Simulation summary

We ran r2SCAN+SOC on ScAuAg [P4/mmm] and found that its unit-cell volume is 109.8 Å³ and its number of formula units Z is 2.
When monoclinic AlGa5P4As2 [Cm] is calculated with DFT-PBEsol, the unit cell volume is 503.5 Å³ and the number of atoms in the cell is 24.
We ran DFT-r2SCAN on tetragonal RuSmGe [P4/nmm] and found that its conventional cell volume (Z = 2) is 123.8 Å³.
When Sc3HfSiO4(AsO4)3 [P-4m2] is calculated with DFT-r2SCAN, the unit cell volume is 271.9 Å³ and the number of formula units Z is 1.
We ran PET-OMAD-S (machine-learned potential) on CdCu [P4/mmm] and found that its volume of the conventional unit cell (2 atoms) is 30.61 Å³.
We ran PET-MAD-S 1.6 (machine-learned potential) on Ca2MgF6 [P-3m1] and found that its volume of the unit cell is 110.7 Å³, its number of atoms in the cell is 9 and its volume per atom is 12.30 Å³.
When tetragonal RuCoEuSi2 [I-4m2] is calculated with DFT-r2SCAN, the cell volume is 163.8 Å³ and the number of formula units Z is 2.
We ran DFT-r2SCAN on rhombohedral ThNF [R-3m] and found that its cell volume (hexagonal axes) is 282.7 Å³ and its number of atoms in the cell is 18.